- ordered Cd0.5Zn0.5Se (P-4m2), interchange of one Cd atom and one Zn atom, charge: 0: r2SCAN+rVV10 formation energy of a pair of neighbouring anti-site defects -0.05 eV
- antiperovskite La3InN (Pm-3m), interchange of one In atom and one La atom, charge: 0: r2SCAN+rVV10 formation energy of a pair of neighbouring anti-site defects 4.41 eV
- Sr2LaTa3O11 (Immm), interchange of one La atom and one Sr atom, charge: 0: r²SCAN formation energy of a pair of neighbouring anti-site defects -0.23 eV
- AlB2-type YB2 (P6/mmm), interchange of one B atom and one Y atom, charge: 0: r²SCAN (remark: ends as another defect, in which an exchanged atom lies far from the site that it was given) formation energy of a pair of neighbouring anti-site defects 9.96 eV